## LaPS3Th in P2_1/m
LAK results
computed smallest vertical gap minus band gap with the Lebeda–Aschebrock–Kümmel (LAK) functional: 0.03 eV